Simulation summary

r²SCAN+rVV10+SOC predicts that Ti4CN2 [P1] (remark: doubtful: it includes the strain energy of another functional's geometry) has a formation enthalpy of -1.50 eV atom⁻¹.